Calculated properties

| compound | space group | system | method | remark | result |
|---|---|---|---|---|---|
| monoclinic Ru7Al3 | #12 | P = 8 GPa | r2SCAN | - | density of states within about 0.2 eV of the Fermi energy 0.686 states/eV per atom |
| Sr2CaHf2Ta2O12 | P1 | - | r2SCAN | - | crystal density 7.32 g/cc; formation energy with respect to competing phases 28 meV/atom; cohesive energy 7.06 eV/atom |
| trigonal Ni2IrTe6 | #162 | - | r2SCAN+rVV10 | - | E_exf per unit area 33.9 meV/Å²; exfoliation energy per atom 149 meV/atom; exfoliation energy from a more stable stacking 34.8 meV/Å²; monolayer DOS at EF 0.22 per eV per atom; Φ_monolayer 4.94 eV |
| hexagonal RbLa2TlSe4 | #187 | - | PET-MAD-S 1.6 (machine-learned potential) | - | elastic stiffness c44 17.17 GPa; Poisson's ratio (Voigt–Reuss–Hill average) 0.271; longitudinal acoustic velocity (polycrystalline average) 3.177 km/s; isotropic aggregate VS 1.782 km/s; ΘD (elastic) 183.5 K |
| Ruddlesden-Popper K3Cu2F7 | - | - | r2SCAN+U | - | shortest Cu–F distance 1.89 Å; shortest K–F distance 2.62 Å |
| orthorhombic LiFe2Mo3N6 | #63 | - | PBEsol | - | bulk modulus 245 GPa |
| trigonal Ba3ZrSn2O9 | #164 | - | r2SCAN | - | energy above the convex hull 0.0 meV/atom; cohesive energy 5.79 eV/atom; crystal density 6.83 g/cc; SOC-corrected formation energy -2.856 eV/atom |
| cubic Hf2CoRh | #225 | - | r2SCAN | - | average Bader charge of Hf 1.51 e; average Bader charge of Co -1.02 e; average Bader charge of Rh -2.00 e |
| LuAlWO6 | P312 | on the lattice of LaAlWO6 | HSE06+BSE | doubtful | Eb^exc of the direct-exciton ground state 1.042 eV; lowest bright exciton energy 3.766 eV; refractive index at λ = 589 nm from the Bethe–Salpeter equation 2.218 |
| orthorhombic Ba2CuSi3 | #70 | - | r2SCAN | - | modulus of rigidity 43.2 GPa; Young's modulus of elasticity 104 GPa; Poisson ratio 0.20; crystal density 4.63 g/cc; B 58.2 GPa; AU 0.18 |
| Sc3BSb | Pm-3m | - | r2SCAN | - | wavelength of the reflectance dip 480 nm; reflectance at the dip 39 % |
| tetragonal Sr8Ca | #139 | (110) slab, 17.6 Å thick film | r2SCAN+rVV10 | - | density of states within about 0.2 eV of the Fermi energy 1.244 states/eV per atom |
| Al6Ge5 | R-3c | Ge vacancy, site 18e at 0.35 0 0.25 | r2SCAN with HSE06 band edges | - | unpaired-electron count n_unp at a net charge of 0 0.00; unpaired-electron count n_unp at a net charge of -1 1; unpaired-electron count n_unp at a net charge of -2 0.00; unpaired-electron count n_unp at a net charge of -3 1; unpaired-electron count n_unp at a net charge of -4 0.00 |
| tetragonal CaVO2 | #141 | neutral vanadium vacancy (Vac(V)), V-rich chemical potentials | r2SCAN+U | - | formation energy E_f 1.09 eV |
| orthorhombic Sr2CuSn3 | #69 | - | r2SCAN | - | volume-specific absorption cross-section σ_abs/V of a small sphere in H₂O (400–700 nm) 13 μm²/μm³; volume-specific absorption cross-section σ_abs/V of a small sphere in H₂O (700–1350 nm) 4.8 μm²/μm³ |
| 2H-tungsten(IV) selenide | - | - | r2SCAN | - | hole Fröhlich polaron binding energy 1 meV; electron Fröhlich polaron binding energy 0.4 meV |
| orthorhombic LaCoNi4 | #65 | - | r2SCAN, with independent particles | - | imaginary refractive index k of the film at 193 nm 2.02; refractive index n of the film at 193 nm 1.03; film thickness required to reach an optical density of 3 at 193 nm 56 nm |
| orthorhombic LuNbN2 | #62 | - | r2SCAN | - | bulk modulus 230 GPa |
| cubic Mg3W2Al18 | #227 | - | r2SCAN | - | Vzz(W) -6.16 ×10²¹ V/m²; EFG asymmetry (W) 0.00 |
| orthorhombic Sr2ScGaS5 | #36 | at a temperature of 300 K | r2SCAN | - | upper cut-off frequency enclosing 50% of the integrated spectral thermal conductivity κ(ω) for 100 nm grains 67 cm^-1; upper cut-off frequency enclosing 90% of the integrated spectral thermal conductivity κ(ω) for 100 nm grains 182 cm^-1 |
| trigonal Cs3As5O9 | #157 | - | r2SCAN | - | Kurtz–Perry effective second-harmonic generation coefficient dKP 1.19 pm/V; d_max for E(2ω) ∥ E(ω) 1.64 pm/V; nonlinear optical Miller delta δM 0.172 pm/V |
| monoclinic ZrSe2S | #11 | - | r2SCAN+rVV10 | - | electron effective mass parallel to the layers 0.35 m_e; conduction-band density-of-states effective mass 0.71 m_e; electron effective density of states (Nc) at room temperature 1.5e+19 per cm³; energy of the next conduction band above the lowest one 0.27 eV; effective mass (holes) 0.53 m_e; effective hole mass in the layer plane 0.38 m_e |
| B3 beryllium monosulfide | - | Be vacancy (VBe) | HSE06 | - | (−/2−) charge transition level above the VBM 1.69 eV; (−/2−) charge transition level below the CBM 2.40 eV |
| YFeCoB2 | I-4m2 | (001) surface, ending in B over FeCo and, on the other side, ending in Y over B | r2SCAN | - | mean surface energy γ 2.05 J m-2; mean direction-averaged surface stress (tensile positive) 0.5 N/m |
| orthorhombic Zn3AsTe2 | #61 | - | r2SCAN+rVV10 | - | ΔHf -0.29 eV/atom |
| orthorhombic Co2Mn3O8 | #31 | at a temperature of 600 K | r2SCAN+U | - | κL 8.2 W/m-K; isotopically pure lattice thermal conductivity 8.3 W/m-K; polycrystalline lattice thermal conductivity (100 nm grain size) 5.8 W/m-K; phonon thermal diffusivity 2.2 mm²/s; volumetric specific heat at constant volume 3.73 MJ/(m³ K); heat-capacity-weighted phonon–phonon linewidth in per cent of frequency 1.9 |
| Cd3O2S | Cc | - | r2SCAN | - | energy above the convex hull 88 meV/atom; cohesive energy 2.99 eV/atom; crystal density 5.91 g/cc |
| RbDyO2 | R-3m | Rb vacancy | r2SCAN with HSE06 band edges | further charges may be stable; 4f levels left out | (0/−) charge transition level above the VBM 0.85 eV; (0/−) charge transition level below the CBM 4.23 eV |
| rhombohedral Mg2Rh3P | #166 | - | r2SCAN | - | Vzz(Mg) -1.05 ×10²¹ V/m²; EFG asymmetry (Mg) 0.00; magnitude of the Mg quadrupole coupling constant 5.05 MHz; position of the highest-frequency peak in the magnesium NQR spectrum 1.52 MHz; Vzz(Rh) -8.14 ×10²¹ V/m²; EFG asymmetry (Rh) 0.39 |
| VZrTaO6 | P42nm | on the lattice of VRuTaO6 | PBEsol | - | magnetic moment 0.22 μB per atom |
| tetragonal Ta2IrPd | #123 | - | r2SCAN | - | R at λ = 450 nm 54 %; R at λ = 550 nm 57 %; R at λ = 633 nm 58 %; R at λ = 650 nm 59 % |
| orthorhombic PtPd4Cu3 | #51 | - | BEEF-vdW | - | density of states within about 0.4 eV of the Fermi energy 0.899 states/eV per atom |